formula, symmetry, theory, result
PdGaTeO6, "C2/c, monoclinic", r²SCAN, conventional cell volume (Z = 4) 394.9 Å³
SrMg2Au, "Cmcm, orthorhombic", PET-MAD-S 1.6 (machine-learned potential), conventional cell volume (Z = 4) 418.5 Å³; volume per atom 26.16 Å³